A dilute P solute in TaSiAs (P4/nmm) was studied in r2SCAN (remark: it replaces As), where its heat of solution at saturation equals 0.17 eV and its change of volume equals -3.1 Å³ per solute atom. Pt at infinite dilution in La6Pd13Zn4 (Im-3m) was studied in r2SCAN (remark: it replaces Pd), where its heat of solution at saturation equals -0.51 eV and its change of volume equals -0.3 Å³ per solute atom. Zn at infinite dilution in Nb3Se4 (P6_3/m) was studied in r2SCAN (remark: it replaces Nb), where its heat of solution at saturation equals 1.34 eV and its change of volume equals 7.2 Å³ per solute atom. Within r2SCAN, Si at infinite dilution in CaGaN (P4/nmm) (remark: it replaces Ga) is found to have a heat of solution at saturation of 1.84 eV and a change of volume of -3.2 Å³ per solute atom. Within r2SCAN, Mn at infinite dilution in Ta3S2 (Aem2) (remark: it replaces Ta) is found to have a heat of solution at saturation of 1.40 eV, a change of volume of -1.0 Å³ per solute atom and a solute moment of 3.0 μB. Within r2SCAN, Se at infinite dilution in C49-titanium disilicide (remark: it replaces Si) is found to have a heat of solution at saturation of 2.41 eV and a change of volume of 6.5 Å³ per solute atom. Mn at infinite dilution in Sc5Si3 (P6_3/mcm) was studied in r2SCAN (remark: it replaces Si), where its heat of solution at saturation equals 0.67 eV, its change of volume equals 4.1 Å³ per solute atom and its solute moment equals 3.5 μB. Within r2SCAN, P at infinite dilution in dimolybdenum carbide (P-31m) (remark: it replaces C) is found to have a heat of solution at saturation of 2.42 eV and a change of volume of 10.7 Å³ per solute atom. Within r2SCAN, Sn at infinite dilution in MnCoP (Pnma) (remark: it replaces P) is found to have a heat of solution at saturation of 1.81 eV and a change of volume of 14.4 Å³ per solute atom. A dilute Si solute in VNiP (Pnma) was studied in r2SCAN (remark: it replaces P), where its heat of solution at saturation equals -0.06 eV and its change of volume equals 1.1 Å³ per solute atom. Within r2SCAN, In at infinite dilution in ScCo3C (Pm-3m) (remark: it replaces Sc) is found to have a heat of solution at saturation of 1.70 eV and a change of volume of -0.8 Å³ per solute atom. Cu at infinite dilution in CoRu3 (P-6m2) was studied in r2SCAN (remark: it replaces Co), where its heat of solution at saturation equals 0.23 eV and its change of volume equals 1.7 Å³ per solute atom. Dilute C substituting for Si in nickel disilicide (Fm-3m) was studied in r2SCAN, where its heat of solution at saturation equals 4.23 eV and its change of volume equals -7.4 Å³ per solute atom. A dilute Mg solute in Mn3Al9Si (P63/mmc) was studied in r2SCAN (remark: it replaces Al), where its heat of solution at saturation equals 0.37 eV and its change of volume equals 4.8 Å³ per solute atom. Within r2SCAN, a dilute Si solute in MgAg2In (Fm-3m) (remark: it replaces In) is found to have a heat of solution at saturation of 0.86 eV and a change of volume of -7.7 Å³ per solute atom. Cu at infinite dilution in tricobalt boride (Pnma) was studied in r2SCAN (remark: it replaces Co), where its heat of solution at saturation equals 0.41 eV and its change of volume equals 1.2 Å³ per solute atom.